Calculated properties

Q: What does r2SCAN+rVV10 shifted to the HSE06 gap give for monoclinic Li3RaSb2 (C2/m, No. 12)?
A: The calculated absorption onset energy minus bandgap is 0.67 eV, the direct absorption onset at α = 10 μm⁻¹ is 1.90 eV, the direct absorption coefficient at 589 nm is 11 per μm and the η_max of an ideal 0.5 μm thick solar cell (direct transitions only) is 8.7 %.

Task: estimate the r2SCAN+rVV10 shifted to the HSE06 gap result for tetragonal AcPaS4 (P4/mmm, No. 123).
Answer: calculated absorption onset energy minus bandgap 0.79 eV, direct absorption onset at α = 10 μm⁻¹ 2.31 eV, direct absorption coefficient at 589 nm 0.95 per μm and η_max of an ideal 0.5 μm thick solar cell (direct transitions only) 14.8 %

Q: What does r2SCAN shifted to the HSE06 gap give for monoclinic Cs3F6Np (C2/m, No. 12)?
A: The calculated absorption onset energy minus bandgap is 1.96 eV, the direct absorption onset at α = 10 μm⁻¹ is 9.00 eV, the direct absorption coefficient at 589 nm is 0.00 per μm and the η_max of an ideal 0.5 μm thick solar cell (direct transitions only) is 1.8 %.

Q: What does r2SCAN+U+rVV10 shifted to the HSE06 gap give for monoclinic CeI8Mn2 (C2/m, No. 12)?
A: The calculated absorption onset energy minus bandgap is 0.21 eV, the direct absorption onset at α = 10 μm⁻¹ is 2.04 eV, the direct absorption coefficient at 589 nm is 12 per μm and the η_max of an ideal 0.5 μm thick solar cell (direct transitions only) is 24.2 %.

Task: estimate the r2SCAN shifted to the HSE06 gap result for orthorhombic GaN3OSr4 (Pbca, No. 61).
Answer: calculated absorption onset energy minus bandgap 0.62 eV, direct absorption onset at α = 10 μm⁻¹ 3.39 eV, direct absorption coefficient at 589 nm 0.00 per μm and η_max of an ideal 0.5 μm thick solar cell (direct transitions only) 7.4 %

Q: What does r2SCAN+rVV10 shifted to the HSE06 gap give for orthorhombic AuScSrTe3 (Cmcm, No. 63)?
A: The calculated absorption onset energy minus bandgap is 0.22 eV, the direct absorption onset at α = 10 μm⁻¹ is 2.08 eV, the direct absorption coefficient at 589 nm is 11 per μm and the η_max of an ideal 0.5 μm thick solar cell (direct transitions only) is 23.5 %.

Task: estimate the r2SCAN shifted to the HSE06 gap result for Zr3Ni4As4 (I-42m).
Answer: calculated absorption onset energy minus bandgap 0.38 eV, direct absorption onset at α = 10 μm⁻¹ 1.63 eV, direct absorption coefficient at 589 nm 30 per μm and η_max of an ideal 0.5 μm thick solar cell (direct transitions only) 19.7 %

Q: What does r2SCAN+rVV10 shifted to the HSE06 gap give for NaTlCeS3 (P21/m)?
A: The calculated absorption onset energy minus bandgap is 0.20 eV, the direct absorption onset at α = 10 μm⁻¹ is 2.25 eV, the direct absorption coefficient at 589 nm is 8.0 per μm and the η_max of an ideal 0.5 μm thick solar cell (direct transitions only) is 26.5 %.

Task: estimate the r2SCAN shifted to the HSE06 gap result for triclinic KNiPaS4 (P-1, No. 2).
Answer: calculated absorption onset energy minus bandgap 0.05 eV, direct absorption onset at α = 10 μm⁻¹ 2.39 eV, direct absorption coefficient at 589 nm 0.00 per μm and η_max of an ideal 0.5 μm thick solar cell (direct transitions only) 18.3 %

Q: What does r2SCAN shifted to the HSE06 gap give for Cs2AmO4 (I4/mmm)?
A: The calculated absorption onset energy minus bandgap is 0.20 eV, the direct absorption onset at α = 10 μm⁻¹ is 2.25 eV and the η_max of an ideal 0.5 μm thick solar cell (direct transitions only) is 22.1 %.

Task: estimate the r2SCAN+rVV10 shifted to the HSE06 gap result for tetragonal BaPt2Se3 (P4_12_12, No. 92).
Answer: calculated absorption onset energy minus bandgap 0.38 eV, direct absorption onset at α = 10 μm⁻¹ 2.62 eV, direct absorption coefficient at 589 nm 0.38 per μm and η_max of an ideal 0.5 μm thick solar cell (direct transitions only) 15.7 %

Task: estimate the r2SCAN+rVV10 shifted to the HSE06 gap result for monoclinic As2Ba (P2_1/c, No. 14).
Answer: calculated absorption onset energy minus bandgap 0.40 eV, direct absorption onset at α = 10 μm⁻¹ 1.72 eV, direct absorption coefficient at 589 nm 19 per μm and η_max of an ideal 0.5 μm thick solar cell (direct transitions only) 22.6 %

Task: estimate the r2SCAN shifted to the HSE06 gap result for orthorhombic LaMgNO (Pmc2_1, No. 26).
Answer: calculated absorption onset energy minus bandgap 0.34 eV, direct absorption onset at α = 10 μm⁻¹ 3.61 eV, direct absorption coefficient at 589 nm 0.00 per μm and η_max of an ideal 0.5 μm thick solar cell (direct transitions only) 13.4 %

Q: What does r2SCAN+rVV10 shifted to the HSE06 gap give for tetragonal AuCl6Cs2Li (I4/mmm, No. 139)?
A: The calculated absorption onset energy minus bandgap is 0.19 eV, the direct absorption onset at α = 10 μm⁻¹ is 2.57 eV, the direct absorption coefficient at 589 nm is 0.00 per μm and the η_max of an ideal 0.5 μm thick solar cell (direct transitions only) is 11.2 %.

Q: What does r2SCAN+rVV10 shifted to the HSE06 gap give for trigonal BaPo3Sr2 (P-3m1, No. 164)?
A: The calculated absorption onset energy minus bandgap is 0.41 eV, the direct absorption onset at α = 10 μm⁻¹ is 2.67 eV, the direct absorption coefficient at 589 nm is 0.00 per μm and the η_max of an ideal 0.5 μm thick solar cell (direct transitions only) is 10.2 %.

Q: What does r2SCAN+rVV10 shifted to the HSE06 gap give for orthorhombic S4SnSr3 (Pmm2, No. 25)?
A: The calculated absorption onset energy minus bandgap is 0.02 eV, the direct absorption onset at α = 10 μm⁻¹ is 2.55 eV, the direct absorption coefficient at 589 nm is 6.7 per μm and the η_max of an ideal 0.5 μm thick solar cell (direct transitions only) is 32.3 %.

Q: What does r2SCAN+rVV10 shifted to the HSE06 gap give for Ca3La2UP6 (C2/m)?
A: The calculated absorption onset energy minus bandgap is 0.13 eV, the direct absorption onset at α = 10 μm⁻¹ is 1.67 eV, the direct absorption coefficient at 589 nm is 34 per μm and the η_max of an ideal 0.5 μm thick solar cell (direct transitions only) is 28.9 %.

Task: estimate the r2SCAN+rVV10 shifted to the HSE06 gap result for monoclinic Cd3SSe2 (Cc, No. 9).
Answer: calculated absorption onset energy minus bandgap 0.04 eV, direct absorption onset at α = 10 μm⁻¹ 3.01 eV, direct absorption coefficient at 589 nm 4.9 per μm and η_max of an ideal 0.5 μm thick solar cell (direct transitions only) 27.6 %

Q: What does r2SCAN+rVV10 shifted to the HSE06 gap give for orthorhombic BaLaNiTe3 (Cmcm, No. 63)?
A: The calculated absorption onset energy minus bandgap is 0.31 eV, the direct absorption onset at α = 10 μm⁻¹ is 1.51 eV, the direct absorption coefficient at 589 nm is 2.7 per μm and the η_max of an ideal 0.5 μm thick solar cell (direct transitions only) is 22.2 %.

Q: What does r2SCAN shifted to the HSE06 gap+SOC give for orthorhombic AtLa3O7 (Cmcm, No. 63)?
A: The calculated absorption onset energy minus bandgap is 0.15 eV, the direct absorption onset at α = 10 μm⁻¹ is 2.36 eV, the direct absorption coefficient at 589 nm is 0.00 per μm and the η_max of an ideal 0.5 μm thick solar cell (direct transitions only) is 15.7 %.

Task: estimate the r2SCAN shifted to the HSE06 gap result for tetragonal AuK2O2 (I4/mmm, No. 139).
Answer: calculated absorption onset energy minus bandgap 0.25 eV, direct absorption onset at α = 10 μm⁻¹ 1.73 eV and η_max of an ideal 0.5 μm thick solar cell (direct transitions only) 10.0 %

Q: What does r2SCAN shifted to the HSE06 gap give for SrSnS3 (Pnma)?
A: The calculated absorption onset energy minus bandgap is 0.38 eV, the direct absorption onset at α = 10 μm⁻¹ is 2.86 eV, the direct absorption coefficient at 589 nm is 2.6 per μm and the η_max of an ideal 0.5 μm thick solar cell (direct transitions only) is 17.7 %.

Task: estimate the r2SCAN+rVV10 shifted to the HSE06 gap result for CsKCuCl4 (P21/m).
Answer: calculated absorption onset energy minus bandgap 0.01 eV, direct absorption onset at α = 10 μm⁻¹ 2.54 eV, direct absorption coefficient at 589 nm 0.00 per μm and η_max of an ideal 0.5 μm thick solar cell (direct transitions only) 11.4 %

Task: estimate the r2SCAN+rVV10 shifted to the HSE06 gap result for TcBr2 (C2/m).
Answer: calculated absorption onset energy minus bandgap 0.61 eV, direct absorption onset at α = 10 μm⁻¹ 2.97 eV, direct absorption coefficient at 589 nm 0.020 per μm and η_max of an ideal 0.5 μm thick solar cell (direct transitions only) 10.9 %

Q: What does r2SCAN+rVV10 shifted to the HSE06 gap give for tetragonal CuIn2LiTe4 (I-4, No. 82)?
A: The calculated absorption onset energy minus bandgap is 0.03 eV, the direct absorption onset at α = 10 μm⁻¹ is 2.33 eV, the direct absorption coefficient at 589 nm is 5.8 per μm and the η_max of an ideal 0.5 μm thick solar cell (direct transitions only) is 29.3 %.

Q: What does r2SCAN+rVV10 shifted to the HSE06 gap give for trigonal At6VZr (P-31m, No. 162)?
A: The calculated absorption onset energy minus bandgap is 0.16 eV, the direct absorption onset at α = 10 μm⁻¹ is 2.11 eV and the η_max of an ideal 0.5 μm thick solar cell (direct transitions only) is 20.0 %.

Q: What does r2SCAN shifted to the HSE06 gap give for CaWO4 (P21/c)?
A: The calculated absorption onset energy minus bandgap is 0.29 eV, the direct absorption onset at α = 10 μm⁻¹ is 3.64 eV, the direct absorption coefficient at 589 nm is 0.00 per μm and the η_max of an ideal 0.5 μm thick solar cell (direct transitions only) is 6.6 %.

Q: What does r2SCAN+rVV10 shifted to the HSE06 gap give for tetragonal Ba2CdI2S2 (I4/mmm, No. 139)?
A: The calculated absorption onset energy minus bandgap is 1.86 eV, the direct absorption onset at α = 10 μm⁻¹ is 4.24 eV, the direct absorption coefficient at 589 nm is 0.00 per μm and the η_max of an ideal 0.5 μm thick solar cell (direct transitions only) is 1.6 %.

Task: estimate the r2SCAN shifted to the HSE06 gap result for tetragonal CuPS3 (P4_2/mnm, No. 136).
Answer: calculated absorption onset energy minus bandgap 0.32 eV, direct absorption onset at α = 10 μm⁻¹ 2.74 eV, direct absorption coefficient at 589 nm 0.00 per μm and η_max of an ideal 0.5 μm thick solar cell (direct transitions only) 10.9 %

Q: What does r2SCAN shifted to the HSE06 gap give for hexagonal Nb3S6Sc (P6_322, No. 182)?
A: The calculated absorption onset energy minus bandgap is 0.66 eV, the direct absorption onset at α = 10 μm⁻¹ is 1.93 eV, the direct absorption coefficient at 589 nm is 18 per μm and the η_max of an ideal 0.5 μm thick solar cell (direct transitions only) is 13.7 %.

Q: What does r2SCAN+rVV10 shifted to the HSE06 gap give for triclinic Cl8H2PtRb (P-1, No. 2)?
A: The calculated absorption onset energy minus bandgap is 0.07 eV, the direct absorption onset at α = 10 μm⁻¹ is 1.85 eV and the η_max of an ideal 0.5 μm thick solar cell (direct transitions only) is 31.3 %.

Task: estimate the r2SCAN shifted to the HSE06 gap+SOC result for NaPb2GaBr6 (R3).
Answer: calculated absorption onset energy minus bandgap 0.26 eV, direct absorption onset at α = 10 μm⁻¹ 3.33 eV, direct absorption coefficient at 589 nm 0.00 per μm and η_max of an ideal 0.5 μm thick solar cell (direct transitions only) 11.5 %